DFT results

Au2Cd3 intermetallic [Cmcm, No. 63] by r2SCAN → M_tot 0.00 μB per formula unit
lithium iridium selenide (LiIrSe2) [P-3m1, No. 164] by r2SCAN+rVV10 → total magnetic moment 0.00 μB per formula unit
tetragonal inverse spinel Mg2SnO4 by r2SCAN → total magnetic moment 0.00 μB/formula unit
Ti7Sn4 [R-3m] by r2SCAN → net moment per formula unit 0.00 μB
cobalt nickel boride (Co2NiB) [I-4, No. 82] by HISS → magnetic moment 3.95 μB per formula unit
La4ScMg [P4/mmm] by r2SCAN → total magnetic moment 0.26 μB/formula unit
molybdenum manganese carbide (MoMn2C) [Pnma, No. 62] by r2SCAN → magnetic moment 0.00 μB per formula unit
Heusler MnNi2Sb by LDA → magnetic moment 3.88 μB per formula unit